DFT results

Compound & Space group & System & Functional & Remark & Result \\
\hline
Au$_{2}$CuPt & P4mm & - & r2SCAN & - & density of states at the Fermi level with spin-orbit coupling 0.37 per eV per atom \\
α-Al$_{2}$O$_{3}$ & R-3c & Li at the Al position (Li$_{\mathrm{Al}}$) & HSE06 & the host may rearrange around Li_Al(+2) & magnetic moment (q = +2) 2 Bohr magnetons \\
NaCl(110)/La$_{2}$Hf$_{2}$O$_{7}$(110) junction & - & - & r²SCAN+rVV10 & - & work of separation 0.556 J/m²; shortest film–substrate distance 2.28 Å; interface dipole 0.521 eV \\
BaGaO3 & Cmcm & - & r2SCAN & - & largest site-resolved magnetic moment 0.60 Bohr magnetons; saturation magnetization 0.00 T; min(E$_{non}$-FM) − E$_{FM}$ -4 meV per magnetic atom \\